Calculated properties

* ScMgNi5 [R3m]: r2SCAN volume of the conventional unit cell (hexagonal axes) 1880 Å³, number of formula units Z 21, volume per atom 12.79 Å³
* CdMn3Ge2 [No. 191]: r²SCAN+rVV10 unit cell volume 103.0 Å³, number of formula units Z 1
* zinc-blende beryllium monoxide: PBEsol conventional cell volume 54.57 Å³, number of formula units Z 4
* Ca8Ge15RuO40 [No. 6]: r²SCANh unit cell volume 689.9 Å³, number of atoms in the cell 64